| Formula | Space group | Functional | Unit cell volume [Å³] | Number of atoms in the cell |
|---|---|---|---|---|
| cubic FeN | F-43m | r²SCAN | 87.92 | 8 |